| Compound | Method | Valence offset (film less substrate) [eV] | Conduction offset (film less substrate) [eV] |
|---|---|---|---|
| C2/m Ga2O3(100) on P42/mnm TiO2(100) | r²SCAN+rVV10 with HSE06 band edges | -0.496 | 0.297 |
| MgCl₂(0001) (P3̄m1)/AgAlSe₂(103) (I4̄2d) heterojunction | r²SCAN+rVV10 with HSE06 band edges | -2.46 | 2.23 |